Within DFT (r2SCAN), the (131) surface of β-FeP4 [C2/c] (ending in P over P and Fe) is found to have a surface energy of 1.14 J/m2.

Within DFT (r2SCAN), the orthorhombic LiBiMgO4(211) surface [Imma, #74] is found to have a surface energy of 0.96 J/m2.

Within r2SCAN+rVV10, the orthorhombic POClF2(110) surface [Pnma, #62] is found to have a surface energy of 0.12 J/m2.

the tetragonal TmNb2Al4(101) surface [I4/mmm, #139] was studied in r2SCAN+rVV10, where its surface energy equals 2.07 J/m2.